Q: What does SCAN+rVV10 give for SnSi3CGe3 [P3m1]?
A: The cell volume V (Z = 1) is 157.4 Å³ and the volume per atom is 19.67 Å³.

Q: What does r²SCAN+U give for double perovskite Sr2CoUO6?
A: The cell volume V is 276.8 Å³ and the number of atoms in the cell is 20.

Q: What does r²SCAN+rVV10 give for Sc5Co4Fe [P4/mmm]?
A: The cell volume V is 156.8 Å³, the number of formula units Z is 1 and the volume per atom is 15.69 Å³.

Task: estimate the DFT (r2SCAN) result for CaLa2SnO6 [R3].
Answer: cell volume V (hexagonal axes, Z = 3) 435.9 Å³